First-principles data

formula & symmetry & theory & result \\
\hline
In$_{2}$GaAlSb$_{4}$ & R3m & HSE06 & conventional cell volume (hexagonal axes) 769.0 Å³; number of formula units Z 3; volume per atom 32.04 Å³ \\
α-germanium(II) selenide & - & HSE06+D3 & conventional cell volume (Z = 4) 185.9 Å³ \\
FeAl2Si2 & C2/m & r²SCAN & conventional cell volume (Z = 4) 278.4 Å³; volume per atom 13.92 Å³ \\
Mg$_{2}$BeN$_{2}$ & Ibam & HSE06 & conventional cell volume (20 atoms) 181.6 Å³; volume per atom 9.080 Å³ \\
NbVMo$_{2}$ & Imm2 & r²SCAN & conventional cell volume 124.5 Å³; number of atoms in the cell 8; volume per atom 15.57 Å³ \\
ScAlN$_{2}$ & R$\bar{3}$m & HSE06 & conventional cell volume (hexagonal axes, 12 atoms) 117.0 Å³; volume per atom 9.750 Å³ \\
Fe3Ni5 & P4/mmm & SevenNet-l3i5 (machine-learned potential) & conventional cell volume (Z = 1) 90.27 Å³; volume per atom 11.28 Å³ \\
Sr$_{3}$AtO$_{6}$ & R$\bar{3}$ & r²SCAN & conventional cell volume (hexagonal axes, 60 atoms) 1049 Å³; volume per atom 17.48 Å³ \\
InGa2P3 & P63mc & GFN1-xTB (tight binding) & conventional cell volume 281.4 Å³; number of formula units Z 2 \\
Zr5SnN8 & F-43m & PET-OMAD-S (machine-learned potential) & conventional cell volume 748.2 Å³; number of atoms in the cell 56; volume per atom 13.36 Å³ \\
CdZn$_{3}$S$_{4}$ & I$\bar{4}$2m & PBEsol & conventional cell volume 328.0 Å³; number of formula units Z 2 \\
RbNaSe & F$\bar{4}$3m & PBE & conventional cell volume 440.0 Å³; number of formula units Z 4 \\